Q: What does GGA-PBEsol give for BiF₃ [Pnma, No. 62]?
A: The unit-cell volume (16 atoms) is 212.8 Å³.

Q: What does r²SCAN give for rock-salt BaTe [Fm-3m]?
A: The unit-cell volume (8 atoms) is 355.9 Å³.

Task: estimate the LDA result for BaSrCa2Zn4Si4 [C2/m].
Answer: unit-cell volume (24 atoms) 517.7 Å³

Task: estimate the PET-MAD-S 1.6+D3(BJ) (machine-learned potential) result for K₂CsI₃ [P3̄m1, No. 164].
Answer: unit-cell volume (6 atoms) 281.7 Å³

Q: What does GGA-PBEsol give for IrMn₅ [C2/m, No. 12] (remark: not the ground state)?
A: The unit-cell volume is 133.6 Å³ and the number of atoms in the cell is 12.

Q: What does GGA-PBEsol give for Cu6GaSn [Pmm2]?
A: The unit-cell volume (8 atoms) is 103.6 Å³ and the volume per atom is 12.95 Å³.

Task: estimate the PET-OMat-S+D3(BJ) (machine-learned potential) result for BiCuS₂ [R3̄m, No. 166].
Answer: unit-cell volume (hexagonal axes, Z = 3) 320.3 Å³

Q: What does r²SCAN give for LiKTe [P4/nmm, No. 129]?
A: The unit-cell volume (6 atoms) is 179.8 Å³.

Task: estimate the OFR2 result for Pd₆MnNb [P4/mmm, No. 123].
Answer: unit-cell volume 118.1 Å³ and number of formula units Z 1

Task: estimate the r²SCAN result for Al₅FeMn₄ [P4/mmm, No. 123].
Answer: unit-cell volume (Z = 1) 136.7 Å³

Task: estimate the r2SCAN+rVV10 result for HgSb₂F₁₂ [P1̄, No. 2].
Answer: unit-cell volume (15 atoms) 209.7 Å³

Q: What does PET-MAD-S 1.6 (machine-learned potential) give for HfTeF₂ [P4/mmm, No. 123]?
A: The unit-cell volume (4 atoms) is 95.86 Å³.

Q: What does PET-MAD-S 1.6 (machine-learned potential) give for ZnAgHf₄N₂ [P6̄m2, No. 187]?
A: The unit-cell volume (8 atoms) is 125.9 Å³.

Task: estimate the GGA-PBEsol result for Zn₂RbCl₅ [C2, No. 5].
Answer: unit-cell volume 441.1 Å³, number of formula units Z 2 and volume per atom 27.57 Å³

Task: estimate the r²SCAN result for Sc₄Pb₂BaO₉ [R3̄m, No. 166].
Answer: unit-cell volume (hexagonal axes, 48 atoms) 681.4 Å³ and volume per atom 14.19 Å³

Task: estimate the r2SCAN+D3(BJ) result for MgLiH₃ [R3c, No. 161].
Answer: unit-cell volume (hexagonal axes, Z = 6) 272.6 Å³

Task: estimate the SCAN result for CaPt6O8 [Pm-3].
Answer: unit-cell volume 183.2 Å³ and number of formula units Z 1

Q: What does LDA give for CuPt-ordered GaP₀.₅As₀.₅?
A: The unit-cell volume (hexagonal axes) is 251.2 Å³, the number of atoms in the cell is 12 and the volume per atom is 20.93 Å³.

Task: estimate the r²SCAN result for Al₅Hf₂ [Cmcm, No. 63].
Answer: unit-cell volume (Z = 4) 479.4 Å³

Task: estimate the r²SCAN result for Pb₂Th₃ [P4/mbm, No. 127].
Answer: unit-cell volume (10 atoms) 317.6 Å³

Q: What does r²SCAN give for B2 GaCo [Pm3̄m, No. 221]?
A: The unit-cell volume (Z = 1) is 23.00 Å³ and the volume per atom is 11.50 Å³.

Task: estimate the r2SCAN+U result for Na2NiGaO4 [P-1].
Answer: unit-cell volume 80.16 Å³, number of formula units Z 1 and volume per atom 10.02 Å³

Task: estimate the PBE+D3(BJ) result for VBiTe₄ [P6̄m2, No. 187].
Answer: unit-cell volume 162.8 Å³ and number of formula units Z 1

Q: What does rSCAN give for SrRbAs [P4/nmm, No. 129]?
A: The unit-cell volume is 239.0 Å³ and the number of formula units Z is 2.